Computed values

Formula & Symmetry & Method & Result \\
\hline
SrFe$_2$AsN & Cmcm & r2SCAN meta-GGA & energy above hull 37 meV/atom; cohesive energy 4.37 eV/atom; states at Fermi level 0.11 per eV per atom; unenhanced Sommerfeld coefficient 1.30 mJ/(mol K²); density 6.15 g/cm³ \\
Ba4PdAu2 & C2/m & r2SCAN meta-GGA & energy above hull 44 meV/atom; cohesive energy 3.33 eV/atom; states at Fermi level 0.60 per eV per atom; unenhanced Sommerfeld coefficient 9.87 mJ/(mol K²); density 6.09 g/cm³; formation energy with spin-orbit coupling -0.591 eV/atom \\
KAu$_3$Si$_2$ & C2/m & r2SCAN meta-GGA & energy above hull 5 meV/atom; cohesive energy 3.67 eV/atom; states at Fermi level 0.11 per eV per atom; unenhanced Sommerfeld coefficient 1.50 mJ/(mol K²); density 8.43 g/cm³; formation energy with spin-orbit coupling -0.272 eV/atom \\
Cu2Te2Se & P-1 & r2SCAN meta-GGA & energy above hull 105 meV/atom; cohesive energy 2.98 eV/atom; states at Fermi level 0.22 per eV per atom; unenhanced Sommerfeld coefficient 2.60 mJ/(mol K²); density 6.28 g/cm³; formation energy with spin-orbit coupling -0.009 eV/atom \\
Au$_4$ZnSn & P2/m & r2SCAN meta-GGA & energy above hull 75 meV/atom; cohesive energy 3.14 eV/atom; states at Fermi level 0.28 per eV per atom; unenhanced Sommerfeld coefficient 3.96 mJ/(mol K²); density 14.64 g/cm³; formation energy with spin-orbit coupling -0.065 eV/atom \\
Ce$_2$PI$_2$ & P-3m1 & r²SCAN+rVV10 & energy above hull 0.0 meV/atom; cohesive energy 4.74 eV/atom; states at Fermi level 0.45 per eV per atom; unenhanced Sommerfeld coefficient 5.25 mJ/(mol K²); density 5.50 g/cm³; formation energy with spin-orbit coupling -1.700 eV/atom \\
AlSbSe$_4$ & C2/m & r²SCAN+rVV10 & energy above hull 67 meV/atom; cohesive energy 3.36 eV/atom; states at Fermi level 0.30 per eV per atom; unenhanced Sommerfeld coefficient 4.20 mJ/(mol K²); density 5.25 g/cm³; formation energy with spin-orbit coupling -0.467 eV/atom \\
BaMg$_5$Ge$_2$ & Immm & r2SCAN meta-GGA & energy above hull 27 meV/atom; cohesive energy 2.65 eV/atom; states at Fermi level 0.23 per eV per atom; unenhanced Sommerfeld coefficient 4.24 mJ/(mol K²); density 3.46 g/cm³ \\
Hf$_2$MoNi & Fm-3m & r2SCAN meta-GGA & energy above hull 92 meV/atom; cohesive energy 5.98 eV/atom; states at Fermi level 0.48 per eV per atom; unenhanced Sommerfeld coefficient 4.48 mJ/(mol K²); density 12.59 g/cm³; formation energy with spin-orbit coupling -0.238 eV/atom \\
Th$_3$Ir$_2$Ge$_4$ & C2/m & r2SCAN meta-GGA & energy above hull 0.0 meV/atom; cohesive energy 6.23 eV/atom; states at Fermi level 0.33 per eV per atom; unenhanced Sommerfeld coefficient 7.11 mJ/(mol K²); density 11.58 g/cm³; formation energy with spin-orbit coupling -0.948 eV/atom \\
Zr$_2$AuZn$_2$ & P4/mbm & r2SCAN meta-GGA & energy above hull 20 meV/atom; cohesive energy 3.99 eV/atom; states at Fermi level 0.56 per eV per atom; unenhanced Sommerfeld coefficient 6.55 mJ/(mol K²); density 9.40 g/cm³; formation energy with spin-orbit coupling -0.462 eV/atom \\
LaRh$_2$GeP & P4/nmm & r2SCAN meta-GGA & energy above hull 22 meV/atom; cohesive energy 5.50 eV/atom; states at Fermi level 0.56 per eV per atom; unenhanced Sommerfeld coefficient 6.60 mJ/(mol K²); density 8.47 g/cm³ \\
SrCu$_2$GaS$_4$ & I-42m & r2SCAN meta-GGA & energy above hull 63 meV/atom; cohesive energy 4.02 eV/atom; states at Fermi level 0.31 per eV per atom; unenhanced Sommerfeld coefficient 5.84 mJ/(mol K²); density 4.33 g/cm³ \\
NaAg$_2$CuCl$_5$ & Cmc2$_1$ & r²SCAN+U+rVV10 & energy above hull 97 meV/atom; states at Fermi level 0.28 per eV per atom; unenhanced Sommerfeld coefficient 5.94 mJ/(mol K²); density 3.79 g/cm³ \\
NbNi$_2$Zn$_2$ & Cmmm & r2SCAN meta-GGA & energy above hull 117 meV/atom; cohesive energy 3.87 eV/atom; states at Fermi level 0.55 per eV per atom; unenhanced Sommerfeld coefficient 6.55 mJ/(mol K²); density 8.34 g/cm³ \\
MnPt$_7$Ge$_2$Bi$_2$ & I4/mmm & r2SCAN meta-GGA & energy above hull 50 meV/atom; cohesive energy 4.99 eV/atom; states at Fermi level 0.49 per eV per atom; unenhanced Sommerfeld coefficient 13.9 mJ/(mol K²); density 14.07 g/cm³; formation energy with spin-orbit coupling -0.333 eV/atom \\